Crystal & Space group & System & Functional & Result \\
\hline
Ca$_2$CuSn$_6$ & No. 38 & - & DFT-r2SCAN & shear modulus 29.2 GPa; Young's modulus 72.8 GPa; Poisson ratio 0.25; density 5.97 g/cm³; hydrostatic bulk modulus 47.7 GPa; universal anisotropy index 0.20 \\
Y$_6$Ni$_{13}$Al$_4$ & No. 229 & - & DFT-r2SCAN & wavelength (dip in reflectance) 390 nm; reflectance (dip in reflectance) 48 % \\
Sr$_3$Cr$_2$O$_8$ & No. 5 & - & r2SCAN+U & electron mass (at 2° from a) 4.6 m_e; electron mass (at 2° from the normal to the ab plane) 10 m_e; electron mass (along b) 11 m_e \\
TlBO2 & P41 & Tl 4f core level, reference: thallium, in space group 194 & DFT-r2SCAN & binding energy from the valence band top 117.22 eV; binding energy shift -0.58 eV; initial state part of the shift -2.35 eV; screening part of the shift 1.77 eV \\
Ag$_5$Zn$_2$Ga$_2$ & No. 2 & - & DFT-r2SCAN & states at the Fermi level per eV per atom of its element (Ag 4d) 0.047; states at the Fermi level per eV per atom of its element (Zn 3d) 0.006; states at the Fermi level per eV per atom of its element (Ga 4s) 0.13; states at the Fermi level per eV per atom of its element (Ga 4p) 0.37 \\
MgB$_{12}$C$_2$ & No. 74 & at T = 600 K & DFT-r2SCAN & lattice thermal conductivity 17 W/(m K); isotopically pure lattice thermal conductivity 19 W/(m K); lattice thermal conductivity in 100 nm grains 12 W/(m K); lattice thermal diffusivity 3.9 mm²/s; isochoric heat capacity 4.44 MJ/(m³ K); heat capacity weighted anharmonic linewidth percent of frequency 0.70 \\
ordered In1.5Al0.5Cl3 & Cmc2_1 & - & DFT-HSE06 & calculated band gap 3.2 eV \\
Ca$_2$PtCu$_3$ & No. 166 & - & DFT-r2SCAN & volume 17 Å³/atom \\